Computed values

MoMn2Ga (#225) by PBEsol+DMFT -> electronic heat capacity coefficient 52.68 mJ/(mol K²)
NiAl2 (#225), at the lattice parameters of PdAl2 by PBEsol+DMFT -> electronic heat capacity coefficient 3.513 mJ/(mol K²)
Ti3TaC (#12) by r2SCAN+DMFT at 600 K with a fixed double counting -> magnetic-ion contribution to the states at the poorer edge of the DMFT gap (0 if there is no gap or a wide band sets it) 0.00 %, electronic heat capacity coefficient by DMFT 14.5 mJ/(mol K²)
zinc-blende ZnPo by r2SCAN+rVV10 -> constant-volume heat capacity at 50 K 25.4 J/(mol K), constant-volume heat capacity at 100 K 39.8 J/(mol K), constant-volume heat capacity at 200 K 47.0 J/(mol K), constant-volume heat capacity at 298 K 48.6 J/(mol K), constant-volume heat capacity at 600 K 49.6 J/(mol K), constant-volume heat capacity at 1000 K 49.8 J/(mol K)